Computed values

At the PBEsol level, SiGe (P3̄m1, no. 164) (+3.6% strain applied along the [0001] axis) shows a bulk modulus of 71 GPa.
According to r2SCAN, LiNi2Be8B (R3m) has a bulk modulus of 141 GPa.
According to PBEsol, Rb₄IF₃ (Pm3̄m, no. 221) has a bulk modulus of 16 GPa.
According to PBEsol, AlB2-type LuB₂ has a bulk modulus of 188 GPa.
According to PET-OMAD-S (machine-learned potential), Y3MgTl2 (P-3m1) has a bulk modulus of 55 GPa.
At the r2SCAN level, CuAlSnS₄ (I4̄, no. 82) shows a bulk modulus of 45 GPa.
At the PBEsol level, InAl2PAs2 (I-4m2) shows a bulk modulus of 71 GPa.
At the PBEsol level, GaBAsSb (R3m, no. 160) (+0.8% equibiaxial strain in (0001)) shows a bulk modulus of 78 GPa.
According to r2SCAN, GdB₂C (Cmmm, no. 65) has a bulk modulus of 170 GPa.
According to r2SCAN, Pr2NiMnO6 (P21/c) has a bulk modulus of 174 GPa.
According to r2SCAN, Ni₂As (P6̄2m, no. 189) has a bulk modulus of 176 GPa.
At the r2SCAN level, TaNbMo₂ (Fm3̄m, no. 225) shows a bulk modulus of 233 GPa.
According to PBEsol, Rb2SiF6 (Fm-3m) has a bulk modulus of 21 GPa.
According to r2SCAN, TiTaC2 (P4/mmm) has a bulk modulus of 304 GPa.
According to PET-OMAD-S (machine-learned potential), PbSiGe₂ (P4̄m2, no. 115) has a bulk modulus of 54 GPa.
According to PET-OMAD-S (machine-learned potential), chalcopyrite CuGaTe2 (I-42d) has a bulk modulus of 53 GPa. When CuGaTe2 (I-42d) is measured, the bulk modulus is 44 GPa (chalcopyrite).